Simulation summary

compound  symmetry  theory  result
Nb8NiPt3  C2/m, no. 12  HSE06  cell volume (24 atoms) 392.8 Å³; volume per atom 16.37 Å³
SnSi2O6  C2  LDA  cell volume 241.7 Å³; number of atoms in the cell 18